Compound & Space group & Functional & Remark & Result \\
\hline
Sc3TiO6 & P-1 & HSE06 & - & high-frequency dielectric constant 4.15; optical refractive index 2.04; double refraction 0.018; reflectivity below the band gap 0.117; electronic polarizability 14.3 Å³ per formula unit \\
Ca2MgReN4 (calcium magnesium rhenium nitride) & Pmn2_1 & r²SCAN & - & electron effective mass along the c axis 2.1 m₀; electron effective mass along the a axis 2.6 m₀; me* along b 2.7 m₀ \\
W-Co compound WCo3 & Pm-3m & r²SCAN & - & Vzz at the W nucleus 0.00 ×10²¹ V/m²; Vzz at the Co nucleus 0.22 ×10²¹ V/m²; EFG asymmetry (Co) 0.00; magnitude of the Co quadrupole coupling constant 2.25 MHz; highest zero-field quadrupole resonance frequency of the Co nuclei 0.481 MHz \\
GaGeS3 & P-31m & ensemble Monte Carlo (on r²SCAN's valleys corrected by HSE06) & - & electron ⟨v⟩ over the first 50 nm travelled at F = 100 kV/cm 1.89 10⁷ cm/s; electron drift velocity at 100 kV/cm 1.04 10⁷ cm/s \\
RbHIF7 & P-1 & r²SCAN & - & ΔE(VB1–VB2) 0.09 eV \\
Pt-Al compound PtAl3 & P-3m1 & M06-SX & - & theoretical E_gap 0.00 eV \\
Hf-V-Mn compound Hf4V3Mn5 & Amm2 & r²SCAN & - & enthalpy of formation -0.17 eV atom⁻¹ \\
a-Ge27Sb10Se34Te29 & - & r²SCAN+rVV10 & a learned potential made the glass & cv (harmonic, 500 K) 0.257 J g⁻¹ K⁻¹; cv (harmonic, 600 K) 0.258 J g⁻¹ K⁻¹ \\